DFT results

PBE gives NiFe [R-3m] a volume of the unit cell (hexagonal axes, Z = 3) of 67.99 Å³ and a volume per atom of 11.33 Å³. r²SCAN gives Ca3Ni2Si4 [No. 12] a volume of the unit cell of 340.4 Å³, a number of atoms in the cell of 18 and a volume per atom of 18.91 Å³.